DFT results

DFT (r2SCAN) run on FeCoRh4Ga2 (space group P4/mmm) finished: ΔEf = -0.5 eV/atom
a dielectric-dependent hybrid + spin-orbit coupling run on Pb0.5Ca0.5TiO3/potassium niobate, (001) orientation, at the in-plane lattice constant of SrTiO3 finished: VBM of Pb0.5Ca0.5TiO3 relative to KNbO3 = 1.346 eV, computed Eg(Ca0.5Pb0.5TiO3) = 2.259 eV, computed Eg(KNbO3) = 2.983 eV
r2SCAN+rVV10 run on SrHfS3 (space group No. 12) finished: energy above the ground-state hull = 92 meV/atom, atomization energy per atom = 5.60 eV/atom, ρ_calc = 4.99 g/cc, formation energy E_f calculated with spin–orbit coupling (SOC) = -2.028 eV/atom
DFT (r2SCAN) run on Mg2ZrPd9 (space group No. 123) finished: mean atoms-in-molecules (AIM) basin volume for Mg = 5.5 Å³, mean atoms-in-molecules (AIM) basin volume for Zr = 12.2 Å³, mean atoms-in-molecules (AIM) basin volume for Pd = 18.1 Å³